DFT results

Q: What does EAM (force field) give for 4H-silver?
A: The cell volume (4 atoms) is 68.41 Å³.

Q: What does HSE06 give for tetragonal BaIrRhB2 (space group I-4m2)?
A: The cell volume (Z = 2) is 175.2 Å³ and the volume per atom is 17.52 Å³.

Task: estimate the r²SCAN+D3(BJ) result for Ti2SnS4Te2 (space group Cm).
Answer: cell volume (Z = 2) 440.2 Å³

Q: What does r²SCAN+rVV10 give for orthorhombic Tl2Ho5In(AsO4)8 (space group Pmm2)?
A: The cell volume is 610.1 Å³ and the number of atoms in the cell is 48.